Simulation summary

We ran DFT (r2SCAN) on RuNiSrP$_{2}$ (space group I$\bar{4}$m2) and found that its B$_{0}$ is 87 GPa. We ran DFT (PBEsol) on Rb$_{2}$H$_{2}$S (space group I4/mmm) and found that its B$_{0}$ is 18 GPa. When BaRhB$_{2}$O$_{6}$ (space group R$\bar{3}$) is calculated with DFT (r2SCAN), the B$_{0}$ is 113 GPa. When ThTe$_{2}$I$_{2}$ (space group C2/m) is calculated with r2SCAN+rVV10, the B$_{0}$ is 17 GPa. When Nb5H4 (space group I4/m) is calculated with DFT (r2SCAN), the B$_{0}$ is 190 GPa. We ran r2SCAN+D4 on HfLu$_{2}$S$_{5}$ (space group P$\bar{1}$) and found that its B$_{0}$ is 37 GPa. We ran DFT (r2SCAN) on GaSc$_{2}$As (space group Cmcm) and found that its B$_{0}$ is 84 GPa. We ran DFT (r2SCAN) on ordered Sr$_{0.5}$Ca$_{0.5}$PtZn (space group P$\bar{3}$m1) and found that its B$_{0}$ is 68 GPa. We ran DFT (r2SCAN) on HfTaCAs (space group P63mc) and found that its B$_{0}$ is 208 GPa. We ran DFT (r2SCAN) on ZnPd$_{6}$Cr (space group P4/mmm) and found that its B$_{0}$ is 169 GPa. We ran DFT (r2SCAN) on GaNiTi (space group P6$_{3}$/mmc) and found that its B$_{0}$ is 155 GPa. When InCoLiF$_{6}$ (space group P4$_{2}$nm) is calculated with r2SCAN+U, the B$_{0}$ is 77 GPa. We ran DFT (PBEsol) on AgF2H (space group R-3m) and found that its B$_{0}$ is 46 GPa. When W$_{3}$Ba$_{2}$O$_{10}$ (space group C2/m) is calculated with r2SCAN+U, the B$_{0}$ is 124 GPa. We ran MACE-MPA-0 (machine-learned potential) on Sc6GaN7 (space group Immm) and found that its B$_{0}$ is 194 GPa. We ran DFT (r2SCAN) on vanadium monoantimonide (space group Pnma) and found that its B$_{0}$ is 81 GPa. We ran DFT (r2SCAN) on Al$_{4}$AuPd$_{3}$ (space group R3) and found that its B$_{0}$ is 161 GPa. We ran DFT (r2SCAN) on Al$_{3}$CuNi$_{2}$Hf$_{3}$ (space group P$\bar{6}$2m) and found that its B$_{0}$ is 151 GPa. When TiW7 (space group R-3m) is calculated with DFT (r2SCAN), the B$_{0}$ is 291 GPa. We ran DFT (r2SCAN) on Rh$_{6}$CrTa (space group P4/mmm) and found that its B$_{0}$ is 258 GPa. We ran DFT (r2SCAN) on Y$_{6}$C$_{3}$Se$_{2}$ (space group C2/m) and found that its B$_{0}$ is 86 GPa. When thallium indium sulfide-II is calculated with r2SCAN+rVV10, the B$_{0}$ is 58 GPa. When Gd$_{2}$AsO$_{2}$ (space group I4/mmm) is calculated with DFT (PBEsol), the B$_{0}$ is 77 GPa. When NiPt$_{2}$Sc (space group I4/mmm) is calculated with hybrid DFT (HSE06) (remark: doubtful), the B$_{0}$ is 179 GPa. When Y$_{4}$CSe$_{3}$ (space group I4/mmm) is calculated with DFT (r2SCAN), the B$_{0}$ is 86 GPa. We ran DFT (r2SCAN) on InAgSc (space group P$\bar{6}$2m) and found that its B$_{0}$ is 86 GPa. We ran DFT (PBEsol) on ZnCu$_{4}$Hf (space group F$\bar{4}$3m) and found that its B$_{0}$ is 157 GPa. When ordered Y$_{2}$Sn$_{0.5}$Ge$_{0.5}$N (space group P$\bar{6}$m2) is calculated with DFT (r2SCAN), the B$_{0}$ is 104 GPa. We ran DFT (r2SCAN) on Ti$_{2}$ScB$_{6}$ (space group P6/mmm) and found that its B$_{0}$ is 237 GPa. When AgLa$_{4}$Se$_{2}$S (space group P2/m) is calculated with r2SCAN+rVV10, the B$_{0}$ is 70 GPa. When ZnY$_{3}$Te (space group C2/m) is calculated with r2SCAN+rVV10, the B$_{0}$ is 61 GPa. We ran DFT (PBEsol) on ordered Sr$_{0.5}$Ca$_{0.5}$AgAuSi$_{2}$ (space group C222) and found that its B$_{0}$ is 96 GPa.